rhombohedral sodium azide, at 3 GPa
functional: DFT (PBEsol)
calculated band gap: 3.83 eV

L12 NbIr3, in the HfIr3 lattice
functional: PET-MAD-S 1.6 (machine-learned potential)
lowest optical phonon frequency at Γ (imaginary shown as negative): 114.0 cm-1

Co1 H5 K2 [#123]
functional: r2SCAN meta-GGA
magnetization M: 0.00 μ_B/atom

Ge1 S1 Se1, neutral vacancy on the S sublattice in a sheet, 36 atoms/cell
functional: DFT (PBE)
remark: doubtful
electron work function: 5.32 eV

FeTcO3 [Pnma], double counting: fixed, kelvin: 600
functional: PBEsol+DMFT at 600 K with a fixed double counting
smaller of the magnetic-ion shares of the valence and conduction band edge states in DMFT, taken as 0 when no gap exists or a wide band sets it: 49 %

1T-platinum diselenide [#164], isolated sheet, layer count 2
functional: PBE+D3(BJ)
energy of cleavage: 0.72 J m⁻²

Ga3 Sr1 [#141], wavelength: 633, thickness: 10
functional: r2SCAN+rVV10, from the optical spectrum
intraband plasma frequency: 3.98 eV

Cu1 Rh1 Ti1 W1 [#99]
functional: PET-OMAD-S (machine-learned potential)
heat of formation: -0.17 eV/atom